DFT results

K₂PbMnCl₆ (C2/m) was studied in HSE06 hybrid DFT, where its largest magnitude of the magnetisation integrated over one Mn-centred atomic sphere equals 4.49 μ_B.